Calculated properties

Task: estimate the r²SCAN+rVV10 result for the 237Np Mössbauer resonance in CuNpO$_{8}$Te$_{2}$ (P$\bar{1}$).
Answer: isomer shift against NpAl2 (Np) -58 mm/s

Q: What does r²SCAN+rVV10 give for the 237Np Mössbauer resonance in NpKRb$_{2}$Se$_{4}$ (P2/m)?
A: The isomer shift against NpAl2 (Np) is -10 mm/s.

Q: What does r2SCAN give for the 237Np Mössbauer resonance in TaNpCa$_{2}$N$_{5}$ (Cmc2$_{1}$)?
A: The isomer shift against NpAl2 (Np) is -48 mm/s.